Computed values

At the r2SCAN and HSE06 level, triclinic Zr₂AgNaF₁₁ (space group P-1) shows a highest polar longitudinal frequency of 667 cm-1.
At the mBJ level, monoclinic MoWSSe₃ (space group Pm) (remark: doubtful) shows an electron effective mass of 0.71 m_e.
According to hybrid DFT (HSE06), α-gallium sesquioxide (space group R-3c) (+6.75% shear deformation between [11-20] and [1-100]) has a theoretical band gap of 4.44 eV. Experimentally, unstrained Ga2O3 (α, corundum, R-3c) has a band gap of 5.1 eV.
At the DFT-PBEsol level, cubic Fr₂TeCl₆ (space group Fm-3m) shows a formation energy of -1.35 eV/atom.